Calculated properties

With r²SCAN with HSE06 band edges, we obtain for nitrogen substituting for oxygen in Bi₁₀O₁₂(SeO₄)₃ (C2) (4c site (0.17, 0.74, 0.97)) a transition level above valence band (+1/0) of 1.11 eV, a transition level below conduction band (+1/0) of 2.80 eV, a transition level above valence band (0/-1) of 1.23 eV and a transition level below conduction band (0/-1) of 2.68 eV.
With HSE06, we obtain for a strontium monovacancy in SrTiSiO₅ (C2/c) (remark: further charges may be stable) a transition level above valence band (+4/+2) of 0.86 eV, a transition level below conduction band (+4/+2) of 3.67 eV, a transition level above valence band (+2/-2) of 1.24 eV and a transition level below conduction band (+2/-2) of 3.28 eV.
With r2SCAN, we obtain for cobalt substituting for tungsten in melt-quenched amorphous W₀.₂₅O₀.₇₅ (mean of the individual site values) (remark: the same calculation in HSE06 failed its lab check; a learned potential made the glass) a transition level above valence band (0/-3) of 1.28 eV and a transition level above valence band (0/-4) of 1.54 eV.
With DD-RSH-CAM, we obtain for a native titanium interstitial in indium titanate (Pnma) (remark: further charges may be stable) a transition level above valence band (+4/+3) of 3.51 eV, a transition level above valence band (+1/0) of 4.51 eV and a transition level below conduction band (+1/0) of 0.00 eV.
Calculations on a fluorine monovacancy in rhombohedral yttrium oxide fluoride with HSE06 (remark: further charges may be stable) yield a transition level above valence band (+1/0) of 5.28 eV, a transition level below conduction band (+1/0) of 1.37 eV, a transition level above valence band (0/-1) of 5.68 eV and a transition level below conduction band (0/-1) of 0.97 eV.
Calculations on chlorine substituting for oxygen in dizinc stannate (P4₁22) (8d: 0.01, 0.26, 0.76) with HSE06 yield a transition level above valence band (+1/0) of 3.29 eV and a transition level below conduction band (+1/0) of 0.03 eV.
Calculations on nitrogen substituting for oxygen in MgZn₂O₃ (Imm2) (Wyckoff position 4d (0, 0.17, 0.75)) with r²SCAN with HSE06 band edges yield a transition level above valence band (+1/0) of 0.80 eV, a transition level below conduction band (+1/0) of 2.41 eV, a transition level above valence band (0/-1) of 2.14 eV and a transition level below conduction band (0/-1) of 1.07 eV.
With DD-RSH-CAM, we obtain for aluminum substituting for germanium in caesium hexachlorogermanate (Fm-3m) a transition level above valence band (+1/-1) of 2.47 eV and a transition level below conduction band (+1/-1) of 3.02 eV.
With HSE06, we obtain for interstitial S in NaLuS2 (R-3m) a transition level above valence band (+2/+1) of 0.26 eV, a transition level below conduction band (+2/+1) of 3.02 eV, a transition level above valence band (+1/0) of 0.39 eV, a transition level below conduction band (+1/0) of 2.89 eV, a transition level above valence band (0/-2) of 3.16 eV and a transition level below conduction band (0/-2) of 0.12 eV.
With r2SCAN, we obtain for B on Si's site next to Se on Si's site in diamond cubic Si (Fd-3m) (remark: at or just beyond a band edge in HSE06) a transition level above valence band (0/-1) of 0.85 eV.
Calculations on a silicon monovacancy in andalusite (Al₂SiO₅) with HSE06 (remark: further charges may be stable) yield a transition level above valence band (+2/+1) of 1.37 eV, a transition level below conduction band (+2/+1) of 5.46 eV and a transition level below conduction band (+1/0) of 4.50 eV.
Calculations on a scandium monovacancy in ScSbSe₃ (R3m) with r²SCAN+rVV10 with HSE06 band edges (remark: further charges may be stable) yield a transition level above valence band (0/-1) of 0.01 eV, a transition level below conduction band (0/-1) of 1.23 eV, a transition level above valence band (-1/-2) of 0.04 eV, a transition level below conduction band (-1/-2) of 1.20 eV, a transition level above valence band (-2/-3) of 0.09 eV and a transition level below conduction band (-2/-3) of 1.15 eV.
With HSE06, we obtain for Li on Mg's site in MgTe2O5 (Pbcn) a transition level above valence band (0/-1) of 0.05 eV and a transition level below conduction band (0/-1) of 3.32 eV.
Calculations on lanthanum substituting for calcium in fluorite calcium difluoride with HSE06 (remark: the host may rearrange around La_Ca(-1); the host may rearrange around La_Ca(-2); some electrons of La_Ca(-2) may be the host's own; a lower state of La_Ca(-2) may be missing) yield a transition level above valence band (-1/-2) of 9.35 eV and a transition level below conduction band (-1/-2) of 0.11 eV.
Calculations on niobium substituting for molybdenum in rocksaline MgMoN₂ with r²SCAN with HSE06 band edges yield a transition level above valence band (0/-1) of 0.03 eV and a transition level below conduction band (0/-1) of 1.22 eV.
Calculations on a selenium monovacancy in As₂SeS₂ (P2₁/c) with DD-RSH-CAM (remark: further charges may be stable) yield a transition level above valence band (+2/0) of 0.88 eV, a transition level below conduction band (+2/0) of 1.07 eV, a transition level above valence band (0/-1) of 1.56 eV and a transition level below conduction band (0/-1) of 0.39 eV.
With r²SCAN with HSE06 band edges, we obtain for an yttrium monovacancy in YScO₂Se (P2₁/m) (remark: further charges may be stable) a transition level above valence band (+1/-1) of 0.54 eV, a transition level below conduction band (+1/-1) of 2.71 eV, a transition level above valence band (-2/-3) of 0.93 eV and a transition level below conduction band (-2/-3) of 2.31 eV.
With r2SCAN, we obtain for nitrogen substituting for sulfur complexed with a tungsten monovacancy in tungstenite (tungsten(IV) sulfide) (P6₃/mmc) (remark: N_S–v_W(-3) may not be converged) a transition level above valence band (-2/-3) of 1.04 eV.
Calculations on nitrogen substituting for oxygen in Na₂PdO₂ (Immm) with HSE06 yield a transition level above valence band (0/-1) of 2.06 eV and a transition level below conduction band (0/-1) of 1.05 eV.
With PBE0, we obtain for aluminum substituting for yttrium complexed with calcium substituting for yttrium in bixbyite yttrium sesquioxide a transition level above valence band (0/-1) of 1.65 eV.
Calculations on iodine substituting for selenium in tin hexaselenohypodiphosphate (P2₁/c) (at (0.1, 0.19, 0.94) on a 4e lattice site) with HSE06 yield a transition level above valence band (+1/-1) of 1.18 eV and a transition level below conduction band (+1/-1) of 0.54 eV.
With r²SCAN with HSE06 band edges, we obtain for a silicon-on-nitrogen antisite defect in β-trisilicon tetranitride (Wyckoff 2c, x = 1/3, y = 2/3, z = 0.25) (remark: further charges may be stable) a transition level above valence band (0/-1) of 4.28 eV and a transition level below conduction band (0/-1) of 1.49 eV.
With PBE0, we obtain for silver substituting for zinc complexed with nitrogen substituting for oxygen in zinc monoxide (remark: at or just beyond a band edge in HSE06) a transition level above valence band (-1/-2) of 3.11 eV and a transition level below conduction band (-1/-2) of 0.10 eV.
With HSE06, we obtain for a zinc-on-silver antisite defect in AgZn₂InS₄ (I-42m) a transition level above valence band (+1/0) of 2.15 eV and a transition level below conduction band (+1/0) of 0.03 eV.